PET-MAD-S 1.6 (machine-learned potential) run on ScSrF5 (Immm) finished: volume of the conventional unit cell (14 atoms) = 243.4 Å³
OFR2 run on ZnAuAgSiTe4 (I-4) finished: volume of the unit cell = 463.2 Å³, number of atoms in the cell = 16
HSE run on BiHf (P213) finished: unit cell volume (Z = 4) = 189.9 Å³
r²SCAN run on Ga2ZnCu4Ti (P4/mmm) finished: unit cell volume (8 atoms) = 104.9 Å³
LDA run on CaPt2Ge2 (I4/mmm) finished: unit-cell volume (Z = 2) = 181.7 Å³, volume per atom = 18.17 Å³
GGA-PBEsol run on Pb2Mg (Pnma) finished: conventional cell volume (12 atoms) = 326.4 Å³
GGA-PBEsol run on Pb3Ca (Pm-3m) finished: cell volume = 115.2 Å³, number of formula units Z = 1
GGA-PBEsol run on RuMoWB2 (Cmmm) finished: cell volume V = 218.4 Å³, number of atoms in the cell = 20
r²SCAN run on SnMg2GeP4 (I-4) finished: volume of the conventional unit cell = 375.2 Å³, number of formula units Z = 2, volume per atom = 23.45 Å³
HSE06+D3 run on Mg3BiSb (R3m) finished: volume of the unit cell (hexagonal axes) = 810.3 Å³, number of formula units Z = 6, volume per atom = 27.01 Å³
r²SCAN+rVV10 run on RuHfI6 (P-31m) finished: volume of the unit cell (Z = 1) = 286.5 Å³
TM run on PbSn2Si (P-6m2) (remark: doubtful: the cell isn't fully relaxed) finished: cell volume = 254.5 Å³, number of formula units Z = 2
SevenNet-l3i5 (machine-learned potential) run on MnBaSb2 (I4/mmm) finished: unit cell volume (16 atoms) = 496.4 Å³
r²SCAN run on RuFeLiO4 (Imma) finished: conventional cell volume = 289.5 Å³, number of atoms in the cell = 28
MACE-MPA-0 (machine-learned potential) run on La3Si2N3O4 (I-4m2) finished: unit cell volume (Z = 2) = 288.9 Å³
SCAN run on Ca3S2Se (P-6m2) finished: unit-cell volume = 146.2 Å³, number of atoms in the cell = 6